CsInTe2 [I-42d, No. 122] by DFT-r2SCAN → net spin moment 0.00 μB per atom
Sc4GaAsSe2 [P2/m] by DFT-r2SCAN → imaginary part of the interband dielectric function at 0.5 eV 33, imaginary part of the interband dielectric function at 0.75 eV 29, imaginary part of the interband dielectric function at 1 eV 19, imaginary part of the interband dielectric function at 1.25 eV 15, imaginary part of the interband dielectric function at 1.5 eV 14, imaginary part of the interband dielectric function at 2 eV 11
Mn3O2F4 [P-1, No. 2] by r²SCAN+U → DOS effective mass md* of the conduction band 0.85 m0, conduction band effective density of states Nc at 300 K 2e+19 cm⁻³, CB1–CB2 separation within the CBM spin channel 0.39 eV, energy of the opposite-spin conduction band minimum above the CBM 2.54 eV, effective mass (holes) 3.0 m0, hole DOS effective mass 4.2 m0
Ag5PS4Cl2 [Amm2, No. 38] by DFT-r2SCAN (remark: signs depend on the cell's orientation) → Pockels tensor component r33 -5.80 pm/V, Pockels tensor component r51 -4.15 pm/V, Pockels tensor component r42 2.39 pm/V, Pockels tensor component r23 1.60 pm/V, Pockels tensor component r13 -0.69 pm/V
Rh2In2Sn [P21/m, No. 11], (0 0 1) surface plane, slab: large by DFT-r2SCAN → adsorption energy E_ads of H at the r2SCAN level -0.37 eV, adsorption energy E_ads of S at the r2SCAN level -0.83 eV, hydrogen adsorption energy minus sulfur adsorption energy with the r2SCAN meta-GGA functional 0.46 eV
La3Pd8Ag [R3m] by DFT-r2SCAN (remark: metallic, and in good metals electrons carry most of the heat) → K/G 3.29, longitudinal speed of sound 3.95 km s⁻¹, S-wave velocity VS 1.84 km s⁻¹, mean acoustic wave velocity 2.07 km s⁻¹, T_Debye 230 K, κph,min 0.59 W/(m·K)
CaAl2GaSi [I4mm] by DFT-PBEsol → minimum optical phonon frequency ω_min at the Γ point (imaginary modes negative) 100.9 1/cm
La5Co2In [Immm, No. 71] by DFT-r2SCAN → V/N 28.3 Å³ per atom
CdGeTeO6 [P-31m, No. 162], -1.5% biaxial strain in (0001), no Poisson relaxation by HSE06+D3(BJ) → calculated band gap 0.00 eV
TlZnPO4 [P21] by DFT-r2SCAN → bulk modulus K 47 GPa
Ta2VS6 [C2/m, No. 12] by r²SCAN+rVV10 → K/G 1.54, longitudinal speed of sound 3.50 km s⁻¹, S-wave velocity VS 2.07 km s⁻¹, mean acoustic wave velocity 2.29 km s⁻¹, T_Debye 251 K, κph,min 0.58 W/(m·K)
SnGeSi6 [Pmm2, No. 25], +1.5% [010]/[001] shear strain by DFT-PBEsol (remark: without LO-TO splitting) → top zone-centre optical mode 478 1/cm
hexagonal MoS2(0001) covered by hexagonal La(0001) by r²SCAN+rVV10 → closest atomic contact across the interface 2.90 Å, interfacial dipole energy -1.40 eV
Ga8As7P [F-43m, No. 216], Mg_Ga defect, reduced coordinates (0.62, 0.62, 0.62), position 16e by r²SCAN with HSE06 band edges → (0/-) level relative to the valence band maximum 0.03 eV, (0/-) level's depth below the conduction band minimum 1.46 eV
RhAu2Zn2 [Cmmm, No. 65] by DFT-r2SCAN → Rh 4d partial density of states at the Fermi level per eV per Rh atom 0.30, Au 5d partial density of states at the Fermi level per eV per Au atom 0.055, Zn 3d partial density of states at the Fermi level per eV per Zn atom 0.009
CsPu3F10 [Cm, No. 8] by DFT-r2SCAN → formation energy -3.98 eV/atom
K2TaI2Br4 [P-1] by DFT-HSE06 → calculated minimum vertical gap between the valence and conduction bands 1.34 eV
Y2Sb [I4/mmm, No. 139] by r²SCAN+rVV10 → imaginary part of the interband dielectric function at 3 eV 12, imaginary part of the interband dielectric function at 5 eV 10
Cs2UO2I4 [C2/m, No. 12] by MACE-MPA-0 (machine-learned potential) → formation energy -1.98 eV/atom
Y2CuZn16 [R3m, No. 160] by DFT-r2SCAN → plasma frequency 4.02 eV, root-mean-square Fermi velocity 6.02 ×10⁵ m/s, resistivity–mean free path product (ρλ) 19.9 ×10⁻¹⁶ Ω m², minimum plasma frequency 4.02 eV, Drude plasma energy (maximum over directions) 4.03 eV, resistivity scaling figure of merit ρλ for the best axis 19.5 ×10⁻¹⁶ Ω m²
C8H18Cl2N2O2Zn [P-1, No. 2] by r²SCAN+rVV10 → energy separation between the two highest valence bands 0.09 eV
BaLaPt2Sb2 [P-3m1, No. 164] by r²SCAN+rVV10 → D(EF) 0.26 per eV per atom
PdAu3Ga2 [C2/m, No. 12] by DFT-r2SCAN → L* value 86, CIELAB a* (+ red, − green) 1, b* value 9, chroma C* 9
α-pentatantalum trisilicide, molybdenum dissolved at low concentration by DFT-r2SCAN (remark: it replaces Ta; with a chemical potential of -0.94 eV for the replaced atom) → solution enthalpy referenced to the pure solute element -0.46 eV